Q: What does optB86b-vdW give for the (100) face of TiNbSb [P4/nmm] (8.8 Å film)?
A: The density of electronic states g(E) within roughly 0.2 eV on either side of the Fermi level is 1.002 states/eV per atom.

Task: estimate the SG4 result for NiAlGe [P4/nmm].
Answer: density of electronic states g(E) within roughly 0.2 eV on either side of the Fermi level 0.347 states/eV per atom

Q: What does HSE give for a slab model of the (11-20) surface of TiAuAl (about 9 Å thick)?
A: The density of electronic states g(E) within roughly 0.2 eV on either side of the Fermi level is 0.677 states/eV per atom.

Task: estimate the GGA-PBEsol result for Hf2Sn [I4/mmm].
Answer: density of electronic states g(E) within roughly 0.2 eV on either side of the Fermi level 0.507 states/eV per atom, average band velocity magnitude at E_F 3.365 10⁵ m/s, isotropic shear modulus μ (Hill approximation) 48.55 GPa, Young's modulus (Voigt–Reuss–Hill average) 128.5 GPa, c11 152.2 GPa and c12 131.6 GPa